First-principles data

monoclinic C6H10F6N2Si [P2/c]
functional: r²SCAN+rVV10
E_hull: 125 meV atom⁻¹
cohesive energy (E_coh): 4.67 eV/atom
mass per unit volume: 1.86 g/cc

C12H16Cs2N12O16Zn [C2/m]
functional: r²SCAN+rVV10
nearest-neighbour O–H distance: 0.98 Å
nearest-neighbour N–H distance: 1.03 Å
nearest-neighbour C–O distance: 1.22 Å
nearest-neighbour C–N distance: 1.35 Å
nearest-neighbour Zn–O distance: 2.10 Å
nearest-neighbour Cs–O distance: 3.01 Å

open-framework Si (Si24), lattice vacancy, 8f (0, 0.03, 0.09), growth conditions giving the lowest defect formation energy
functional: r²SCAN with HSE06 band edges
remark: In silicon so small a cell misses the pairing of the vacancy's bonds, so +1 comes out stable, which it isn't, and in r2SCAN the levels were 0.4 eV off
formation energy for E_F in the middle of the band gap: 3.70 eV

cubic intermetallic TaRu3 [Pm-3m]
functional: r2SCAN
mean E_vac for a set of vacancies: 2.86 eV

monoclinic Sc2Ga4AlInO12 [C2], uniaxial strain ∥ [100]: +2%
functional: DD-r²SCANH
theoretical band gap: 5.53 eV

Ti8Mo2Fe [C2/m]
functional: r2SCAN
net spin moment: 0.30 μB/atom

monoclinic intermetallic Sc8Ag2Sn [C2/m]
functional: r2SCAN
Sn 5p electron count per atom (filled states): 3.5
Sn 5p-band center vs. E_F (occupied states): -2.43 eV

RhBO3 [R-3c]
functional: HSE06
theoretical band gap: 3.14 eV

MnSnTeO6 [P321], at 600 K
functional: r²SCAN+U
grain-interior phonon thermal conductivity parallel to a at 100 nm grain size: 2.8 W/(m·K)
lattice thermal conductivity along the b axis within a single 100 nm grain: 2.8 W/(m·K)
grain-interior phonon thermal conductivity parallel to c at 100 nm grain size: 2.7 W/(m·K)

CaNi4As2 [P42/mnm]
functional: r2SCAN
reflectance at a wavelength of 450 nm: 47 %
reflectance at a wavelength of 550 nm: 52 %
reflectance at a wavelength of 633 nm: 52 %
reflectance at a wavelength of 650 nm: 53 %

tetragonal intermetallic La2AgZn4In3 [P-4m2]
functional: r2SCAN
product of resistivity and electron mean free path along the least favourable axis: 23.5 ×10⁻¹⁶ Ω m²

rhombohedral SrCa2V2O8 (strontium calcium vanadium oxide) [R-3], T = 300 K
functional: r2SCAN
a-axis lattice thermal conductivity: 1.6 W/(m·K)
LTC along the b-axis: 1.6 W/(m·K)
c-axis lattice thermal conductivity: 2.1 W/(m·K)

rhombohedral In2Al5P4As3 [R3m]
functional: DD-PBE0
theoretical band gap: 1.38 eV

monoclinic Y2ZnO4 (yttrium zinc oxide) [C2/m], Al atom occupying a Zn lattice site, at the defect's most favorable μ limit
functional: r²SCAN with HSE06 band edges
remark: further charges may be stable
formation energy in the +1 charge state with the Fermi level at the valence band maximum: -2.45 eV
formation energy in the -1 charge state with the Fermi level at the valence band maximum: 4.14 eV

tetragonal intermetallic Rh2CoAl [P4/mmm]
functional: r2SCAN
ħω_p: 4.80 eV
√⟨v_F²⟩: 4.61 ×10⁵ m/s
ρλ: 12.4 ×10⁻¹⁶ Ω m²
minimum unscreened plasma frequency: 4.04 eV
highest plasma frequency ω_p in any direction: 5.14 eV
ρ_0λ along the best axis: 10.1 ×10⁻¹⁶ Ω m²

pyrite-type PtBi2 [Pa-3], dilute Ir solute
functional: r²SCAN+rVV10
remark: it replaces Pt; with a chemical potential of -0.8 eV for the replaced atom
enthalpy of solution from the pure element: 0.00 eV